First-principles data

LDA predicts that Pb substituting for Ag in AgGaTe2 (space group P-4m2) (1 in 8) has a calculated highest occupied to lowest unoccupied eigenvalue gap of 0.000 eV.

r²SCAN+U+rVV10 gives TlSrMnI5 (thallium strontium manganese iodide) (space group C2/c, no. 15) an electric field gradient Vzz at Mn of -1.16 ×10²¹ V/m², an EFG asymmetry (Mn) of 0.46, a Mn quadrupolar coupling magnitude of 9.26 MHz and a maximum manganese nuclear quadrupole resonance (NQR) frequency of 2.68 MHz.

r²SCAN predicts that the Mg-Rh-Ir compound Mg4Rh5Ir (space group P4/mmm, no. 123) has a magnetic moment of 0.0 μB/atom.

r²SCAN+U gives ZnV3O7 (zinc vanadium oxide) (space group Pnma, no. 62) a magnetic moment of 0.3 μB/atom.

r²SCAN+D3(BJ)-ATM+SOC gives Al2INaS3 (space group Cm, no. 8) a calculated band gap of 2.9 eV.

PET-OMAD-S (machine-learned potential) gives the Va_N^{0} defect (site 1 of 3) in Ta3W2N5 (tantalum tungsten nitride) (space group P-6m2, no. 187) (40-atom cell, from the pure elements) an E_form of 2.1 eV.

r²SCAN predicts that Y2NiAuAl6 (space group P4mm) has an E_f of -0.6 eV atom⁻¹.

HSE06 predicts that NOV4 (space group I41md, no. 109) (remark: doubtful: it includes the strain energy of another functional's geometry) has an E_f of -1.1 eV atom⁻¹.